First-principles data

When Cs2PuI6 (Fm-3m) is calculated with r²SCAN+rVV10, the theoretical energy gap is 0.6 eV. We ran HISS on CaLa₂Pd₂ (P4/mbm) and found that its theoretical energy gap is 0.0 eV. When Li₂Nb₆O₃₀Ti₇ (P3) (-3% uniaxial strain along [1-100]) is calculated with HSE, the theoretical energy gap is 4.0 eV. When double perovskite CaMnO₆Ti₂ (P4₂mc) is calculated with r²SCAN+U, the theoretical energy gap is 1.7 eV.